Computed values

crystal, symmetry, method, remark, result
rhombohedral ZnH12TeO9, No. 146, HSE06, -, cell volume V (hexagonal axes) 628.6 Å³; number of atoms in the cell 69
rhombohedral Sc2NS, No. 160, r2SCAN, -, "unit cell volume (hexagonal axes, 12 atoms) 173.1 Å³"
SrCuGe, Imm2, r2SCAN, -, conventional cell volume (Z = 4) 261.5 Å³
cubic HfCuZn2, No. 216, PBEsol, -, unit cell volume 235.0 Å³; number of atoms in the cell 16
Hg2Zn, P-3m1, r2SCAN, doubtful: it relaxed to a cell whose proportions differ from the given one's by over 8%, unit cell volume (3 atoms) 65.93 Å³
rhombohedral CuSn2Sb3, No. 160, r2SCAN+rVV10, -, cell volume V (hexagonal axes) 463.0 Å³; number of formula units Z 3
orthorhombic Ca4AuSnN2, No. 38, LDA, -, cell volume 312.3 Å³; number of atoms in the cell 16; volume per atom 19.52 Å³
skutterudite CoAs3, No. 204, r2SCAN+rVV10, -, volume of the conventional unit cell 546.2 Å³; number of atoms in the cell 32